Lu2Cu2O2(OH)SeS (No. 166) | r2SCAN+D4 | density 7.49 g/cm3 | signed distance to the hull of all other phases (positive above) 39 meV atom⁻¹ | N(EF) 0.25 per eV per atom
Cu(C4H4N2)(SCN) (No. 4) | r2SCAN+rVV10 | elastic constant C44 10.7 GPa | elastic constant C55 7.5 GPa | elastic constant C66 5.5 GPa | elastic constant C15 -1.5 GPa | elastic constant C25 0.7 GPa | elastic constant C35 -8.0 GPa
wurtzite ZnO (P63mc), Sn on Zn's site next to a vacancy of Zn | DFT-HSE06 (remark: shallow levels aren't counted) | maximum stable charge 2 e | lowest stable q 0 e
CuZn7 (No. 225) | DFT-r2SCAN | volume per atom 13.7 Å^3/atom